DFT results

| Formula | Space group | Theory | Result |
|---|---|---|---|
| AuY2Te | Cmcm | r2SCAN+rVV10 | elastic constant (C44) 40.0 GPa; elastic constant (C55) 71.0 GPa; elastic constant (C66) 24.0 GPa |
| Au4Pt | I4/m | DFT (r2SCAN) | elastic constant (C11) 206 GPa; elastic constant (C12) 157 GPa; elastic constant (C13) 164 GPa; elastic constant (C33) 198 GPa; elastic constant (C44) 34.1 GPa; elastic constant (C66) 30.1 GPa |
| Al12AgMg16 | Cm | DFT (r2SCAN) | elastic constant (C46) -1.5 GPa |
| ZrMnCuS4 | Imma | DFT (r2SCAN) | elastic constant (C11) 146 GPa; elastic constant (C12) 47.5 GPa; elastic constant (C13) 67.1 GPa; elastic constant (C22) 128 GPa; elastic constant (C23) 70.5 GPa; elastic constant (C33) 97.0 GPa |
| NiZrSi2 | Cmcm | DFT (r2SCAN) | elastic constant (C11) 250 GPa; elastic constant (C12) 117 GPa; elastic constant (C13) 114 GPa; elastic constant (C22) 259 GPa; elastic constant (C23) 142 GPa; elastic constant (C33) 274 GPa |
| LaFeO3 | Imma | r2SCAN+U | elastic constant (C44) 87.7 GPa; elastic constant (C55) 77.3 GPa; elastic constant (C66) 48.8 GPa |
| CuDyPbSe3 | Pnma | DFT (r2SCAN) | elastic constant (C44) 32.2 GPa; elastic constant (C55) 15.6 GPa; elastic constant (C66) 25.8 GPa |
| Ir2Sc7Te2 | Imm2 | DFT (r2SCAN) | elastic constant (C11) 141 GPa; elastic constant (C12) 71.9 GPa; elastic constant (C13) 65.4 GPa; elastic constant (C22) 124 GPa; elastic constant (C23) 62.4 GPa; elastic constant (C33) 109 GPa |